DFT results

Cm (Fm-3m) was studied in r2SCAN meta-GGA, where its interband ε2 (3 eV) equals 12 and its interband ε2 (5 eV) equals 6.7. Within r2SCAN+rVV10, R-3m BaSiF6(10-10) on C2/c BiVO4(010) is found to have a work of separation of 0.509 J/m², a shortest distance across of 2.58 Å and an interface dipole of -0.231 eV. InCuSiO4 (Imma) was studied in mBEEF, where its energy of formation equals -1.86 eV/atom. Cs3RbTe2 (P-4m2) was studied in r2SCAN meta-GGA, where its lowest optical phonon at the zone centre (negative if imaginary) equals 37.01 cm⁻¹, its mean electronic relative permittivity equals 3.273, its long-wavelength refractive index (mean over directions) equals 1.809 and its birefringence (extraordinary less ordinary index) equals 0.001. AgClO4·H2O (Pbca) was studied in r2SCAN+rVV10, where its energy above hull equals 112 meV/atom, its cohesive energy equals 3.02 eV/atom and its density equals 3.73 g/cm³. Within r2SCAN+rVV10, chromium hexafluoride (R-3) (under an applied pressure of 4 GPa) is found to have a change in volume of -10.85 %. Within r2SCAN meta-GGA, orthorhombic LaGaO3 (Pnma) (at 300 K) is found to have a lattice thermal conductivity (a) of 5.0 W/(m K), a lattice thermal conductivity (b) of 4.0 W/(m K) and a lattice thermal conductivity (c) of 5.4 W/(m K). Within rMS-RPBEl, SiH3F (P21/c) is found to have a mean electron mass of 1.03 m_e. Within PET-MAD-S 1.6 (machine-learned potential), Au3In2 intermetallic (Fddd) (remark: without LO-TO splitting) is found to have a top optical phonon of 160 cm-1. A chemically disordered alloy of Cu2Zn0.5Co0.5GeS4 (I-42m) was studied in r2SCAN meta-GGA, where its energy of formation equals -0.51 eV/atom. Within HSE06 hybrid DFT, the (1 0 0) surface of cubic zirconium vanadate (Pa-3) (O termination above V, from the bulk band edges) is found to have a surface ionization energy of 9.94 eV. perovskite gadolinium scandate was studied in HSE06 hybrid DFT, where its computed band gap equals 6.22 eV. Within r2SCAN meta-GGA, zinc beryllium sulfide (Zn3BeS4) (R3m) is found to have a lattice thermal conductivity along a at 300 K by the Boltzmann equation in r2SCAN of 19.30 W/(m K), a lattice thermal conductivity along b at 300 K by the Boltzmann equation in r2SCAN of 19.30 W/(m K), a lattice thermal conductivity along c at 300 K by the Boltzmann equation in r2SCAN of 16.86 W/(m K), a free path beyond which half of the heat is carried at 300 K by the Boltzmann equation in r2SCAN of 157.8 nm, a mean lattice thermal conductivity with one isotope of each element at 300 K by the Boltzmann equation in r2SCAN of 19.77 W/(m K) and a share of the heat-carrying phonons' scattering that is by four-phonon collisions at 300 K by the Boltzmann equation in r2SCAN of 10.7 %. hollandite Cr4RbO8 was studied in r2SCAN+U, where its shear modulus equals 63 GPa. Sc3Pd2PtIn3 intermetallic (P-62m) was studied in r2SCAN meta-GGA, where its absorption of a small sphere in water (400 to 700 nm) equals 17 μm²/μm³ and its absorption of a small sphere in water (700 to 1350 nm) equals 4.8 μm²/μm³. Within r2SCAN+SOC, CaSr2BaSb2O (I4mm) (remark: The undoped crystal's own electrons and holes change the coefficient by 10 μV/K or more up to 10¹⁸ per cm³ at 900 K, and the second set's often at heavier doping and lower temperature too. Those values hang on the gap, and on giving electrons and holes the same relaxation time. r2SCAN usually makes a gap too narrow. HSE06 gives these bands a gap of 1.27 eV) is found to have a undoped conductivity over relaxation time (a, 600 K) of 0.00021 ×10¹⁸ per Ω m s, a undoped conductivity over relaxation time (a, 900 K) of 0.011 ×10¹⁸ per Ω m s, a undoped conductivity over relaxation time (c, 600 K) of 2.6e-05 ×10¹⁸ per Ω m s and a undoped conductivity over relaxation time (c, 900 K) of 0.0014 ×10¹⁸ per Ω m s. NaGeO5As (C2/c) was studied in HSE06 hybrid DFT, where its computed band gap equals 4.35 eV. Within r2SCAN meta-GGA, Sc2IrSi2 (C2/m) is found to have a unscreened plasma energy of free electrons of 2.65 eV, a least unscreened plasma energy over polarisations of 2.19 eV, a lowest plasmon of 18.25 eV, a sunlight absorbed by an opaque piece of 51 %, a daylight through a 10 nm film of 28 % and a width of hyperbolic range of 0.00 eV. Within r2SCAN+U, CoP4O12 (C2/c) is found to have a computed least direct gap of 1.25 eV. Within r2SCAN+rVV10 with HSE06 band edges, Au(111) deposited on ZnAl2O4(001) is found to have an electron barrier of 3.20 eV. The Va_N–O_N center in beta-silicon nitride was studied in r2SCAN meta-GGA (remark: O_N–v_N(-2) has rearranged away from the named sites; the host may rearrange around O_N(-1)), where its binding energy (positive if they attract) (O_N(-1) + v_N(-1) → O_N–v_N(-2)) equals 1.13 eV. V2CN (P3m1) was studied in r2SCAN+SOC, where its computed band gap equals 0.00 eV. Within r2SCAN+rVV10, Ba4AlBi8 intermetallic (Pmm2) is found to have a plasma frequency of 3.14 eV, a rms Fermi velocity of 5.10 ×10⁵ m/s, a resistivity times mean free path of 30.2 ×10⁻¹⁶ Ω m², a lowest plasma frequency of 1.66 eV, a highest plasma frequency of 3.77 eV and a resistivity times mean free path along best axis of 23.2 ×10⁻¹⁶ Ω m². Within r2SCAN meta-GGA, YbPdIn2 (Cmcm) is found to have a shear modulus of 29.2 GPa, a Young's modulus of 77.4 GPa, a Poisson ratio of 0.33, a density of 9.48 g/cm³, a hydrostatic bulk modulus of 74.4 GPa and a universal anisotropy index of 0.94. Within r2SCAN+rVV10, the (1 0 -1) surface of Te17Se12 (P1) is found to have a surface energy of 0.19 J/m2. CsNpPuCl6 (P-31c) was studied in r2SCAN+U, where its magnetisation equals 0.33 T. ZrMn3Pt12 intermetallic (P4/mmm) was studied in r2SCAN+SOC, where its magnetic anisotropy constant equals -0.42 MJ/m³, its magnetic anisotropy energy equals -0.21 meV per magnetic atom and its spin magnetisation equals 0.66 T. Electrons in SrCaZnSbAs (Cmc21) was studied in r2SCAN+SOC (remark: The undoped crystal's own electrons and holes change the coefficient by 10 μV/K or more up to 10¹⁸ per cm³ at 900 K, and the second set's often at heavier doping and lower temperature too. Those values hang on the gap, and on giving electrons and holes the same relaxation time. r2SCAN usually makes a gap too narrow. HSE06 gives these bands a gap of 0.83 eV), where its Seebeck coefficient at 300 K (doping 1e+18 per cm³) equals -399 μV/K, its Seebeck coefficient at 300 K (doping 1e+19 per cm³) equals -208 μV/K and its Seebeck coefficient at 300 K (doping 1e+20 per cm³) equals -66 μV/K. A Va_Sc⁰ center in yttrium scandium oxide (Y3ScO6) (R-3) (under Sc-rich growth conditions, 3a site at x = 0, y = 0, z = 0) was studied in r2SCAN meta-GGA, where its unrelaxed formation energy equals 15.50 eV and its change of net moment equals 1 μB. Ti4NiAg (P4/mmm) was studied in r2SCAN meta-GGA, where its states at the Fermi level per eV per atom of its element (Ti 3d) equals 0.66, its states at the Fermi level per eV per atom of its element (Ni 3d) equals 0.49 and its states at the Fermi level per eV per atom of its element (Ag 4d) equals 0.055. Within HSE06, of the electrons alone, at long wavelengths, monazite-type LaAsO4 (P21/c) is found to have a birefringence of 0.056 and a refractive index of 1.839. Electron transport in magnesium hexafluorotitanate (R-3) was studied in HSE06+SOC (remark: The electrons are so heavy that they may hop rather than move in bands, which the calculation assumes), where its Seebeck coefficient at 900 K (doping 1e+18 per cm³) equals -938 μV/K, its Seebeck coefficient at 900 K (doping 1e+19 per cm³) equals -740 μV/K, its Seebeck coefficient at 900 K (doping 1e+20 per cm³) equals -542 μV/K and its Seebeck coefficient at 900 K (doping 1e+21 per cm³) equals -342 μV/K.